Task: estimate the r2SCAN result for SrPt2Sn2 in C2/m.
Answer: energy above hull 62 meV/atom, cohesive energy 4.74 eV/atom, states at Fermi level 0.33 per eV per atom, unenhanced Sommerfeld coefficient 3.85 mJ/(mol K²), density 9.89 g/cm³ and formation energy with spin-orbit coupling -0.769 eV/atom

Task: estimate the r2SCAN result for Pd3ZnAl2 in P4/mmm.
Answer: energy above hull 15 meV/atom, cohesive energy 4.29 eV/atom, states at Fermi level 0.33 per eV per atom, unenhanced Sommerfeld coefficient 4.62 mJ/(mol K²) and density 8.60 g/cm³